Computed values

Crystal	Functional	Remark	Harmonic heat capacity (100 K) [J/(g K)]	Harmonic heat capacity (150 K) [J/(g K)]	Harmonic heat capacity (200 K) [J/(g K)]	Harmonic heat capacity (250 K) [J/(g K)]	Harmonic heat capacity (300 K) [J/(g K)]	Harmonic heat capacity (400 K) [J/(g K)]
amorphous Ge25Si25Te50	r²SCAN+rVV10	a learned potential made the glass	0.186	0.222	0.242	0.253	0.261	0.269
melt-quenched amorphous Te0.48Se0.24Sb0.15Ge0.13	r²SCAN+rVV10	a learned potential made the glass	0.182	0.205	0.215	0.221	0.224	0.227